ZnO(0001)A/SnS<sub>2</sub>(0001) interface by r2SCAN+rVV10 => interfacial work of separation 0.53 J/m^2, shortest interatomic distance across the interface 1.59 Å, interfacial dipole shift -0.67 eV
triclinic C<sub>15</sub>H<sub>9</sub>NO<sub>3</sub> [P-1, triclinic] by r2SCAN+rVV10 => VB1–VB2 splitting 0.14 eV